When La6MgGe2S14 (P3) is calculated with r2SCAN, the me* (DOS) is 1.8 m0, the effective density of states in the conduction band at room temperature is 6e+19 cm⁻³, the CB1–CB2 separation is 0.25 eV, the hole effective mass is 0.82 m0, the hole DOS effective mass is 0.99 m0 and the valence-band effective DOS at room temperature is 2.5e+19 cm⁻³.
We ran r2SCAN on Na₃ReF₈ (I4/mmm, no. 139) and found that its me* (DOS) is 26 m0, its effective density of states in the conduction band at room temperature is 3.3e+21 cm⁻³, its energy offset of the next same-spin conduction band is 0.00 eV, its hole DOS effective mass is 28 m0, its valence-band effective DOS at room temperature is 3.8e+21 cm⁻³ and its separation of the two highest valence bands in the VBM spin channel is 0.00 eV.